Computed values

r2SCAN gives Sr4Sb2O9 (space group P2_1/c) an electron effective mass of 0.70 m_e.
r²SCAN+rVV10+SOC gives Cu2InAlSeS3 (space group P1) an electron effective mass of 0.17 m_e.